- Ti2Sn2S7Se (space group P3m1): PET-OMat-S+D3(BJ) (machine-learned potential) volume of the unit cell 253.6 Å³, number of formula units Z 1, volume per atom 21.14 Å³
- Nb4WMo3 (space group P4/mmm): DFT (PBEsol) volume of the unit cell 130.8 Å³, number of formula units Z 1